We ran PBEsol on rhombohedral ScTi<sub>3</sub>Mn<sub>8</sub> [R3m] and found that its unit cell volume (hexagonal axes, 36 atoms) is 450.4 Å³.
When monoclinic CaYCo<sub>2</sub>Ge<sub>2</sub> [C2/m] is calculated with N12, the unit cell volume is 213.0 Å³, the number of atoms in the cell is 12 and the volume per atom is 17.75 Å³.
When rhombohedral KPd<sub>3</sub>HgS<sub>2</sub> [R-3m] is calculated with r2SCAN, the unit cell volume (hexagonal axes) is 500.0 Å³ and the number of atoms in the cell is 21.
We ran r2SCAN on orthorhombic Ca<sub>2</sub>AlGaN<sub>2</sub> [Pmma] and found that its unit cell volume is 191.9 Å³ and its number of formula units Z is 2.
We ran r2SCAN on trigonal SrMgAu<sub>2</sub>Al<sub>2</sub> [P-3m1] and found that its unit cell volume (6 atoms) is 130.2 Å³.
When Y4AuZn [P4/mmm] is calculated with WC, the unit cell volume (Z = 1) is 149.8 Å³.
We ran r2SCAN on rhombohedral LuCoH<sub>6</sub> [R-3m] and found that its unit cell volume (hexagonal axes) is 167.3 Å³ and its number of formula units Z is 3.
When cubic Ra<sub>2</sub>LuRuO<sub>6</sub> [Fm-3m] is calculated with r2SCAN, the unit cell volume is 586.8 Å³ and the number of atoms in the cell is 40.
We ran r2SCAN on rhombohedral Sc<sub>3</sub>Fe<sub>8</sub>Al [R3m] and found that its unit cell volume (hexagonal axes, 36 atoms) is 510.5 Å³ and its volume per atom is 14.18 Å³.
When KBiF6 [R-3] is calculated with r2SCAN, the unit cell volume (hexagonal axes) is 371.8 Å³, the number of formula units Z is 3 and the volume per atom is 15.49 Å³.
We ran PET-OMAD-S (machine-learned potential) on orthorhombic BaYAgSe<sub>3</sub> [Cmcm] and found that its unit cell volume (24 atoms) is 624.2 Å³.
We ran HSE06 on CsTiO6I [P312] and found that its unit cell volume is 157.7 Å³, its number of atoms in the cell is 9 and its volume per atom is 17.52 Å³.